First-principles data

Task: estimate the r²SCAN result for Cd₂Co₃B₂ (space group Cmmm).
Answer: magnetic moment 0.6 μ_B/atom

Task: estimate the r²SCAN result for Al₂GaN₃ (space group Cc).
Answer: energy separation between the two highest valence bands 0.00 eV

Q: What does PET-MAD-S 1.6 (machine-learned potential) give for TaMo5 (space group C2/m)?
A: The lowest zone-center optical phonon frequency (negative if imaginary) is 126.9 cm^-1.

Task: estimate the optB88-vdW result for LiLaTe2 (space group R-3m).
Answer: formation energy from the elements -1.4 eV per atom

Task: estimate the r²SCAN+U result for AgCoO2 (space group P63/mmc).
Answer: main component V_zz of the EFG tensor at Co -0.23 ×10²¹ V/m², cobalt electric field gradient (EFG) asymmetry parameter 0.00, absolute value of the nuclear quadrupole coupling constant of cobalt 2.35 MHz and highest zero-field quadrupole resonance frequency of the Co nuclei 0.503 MHz

Task: estimate the r²SCAN result for Ti2Pd2Ag2InAl (space group P-4m2).
Answer: main component V_zz of the EFG tensor at Pd 3.39 ×10²¹ V/m², palladium electric field gradient (EFG) asymmetry parameter 0.58, absolute value of the nuclear quadrupole coupling constant of palladium 54.1 MHz, highest zero-field quadrupole resonance frequency of the Pd nuclei 15.4 MHz, main component V_zz of the EFG tensor at Ag -1.22 ×10²¹ V/m² and silver electric field gradient (EFG) asymmetry parameter 0.05

Task: estimate the r²SCAN result for cubic BAs(100) (outermost layer a half layer of As, subsurface B).
Answer: direction-averaged surface stress (tensile positive) 1.6 N/m

Task: estimate the r²SCAN+rVV10 with HSE06 band edges result for the antimony telluride/Mo₀.₅W₀.₅Se₂ vdW heterojunction.
Answer: ΔE_c (Sb₂Te₃ relative to Mo₀.₅W₀.₅Se₂) -0.757 eV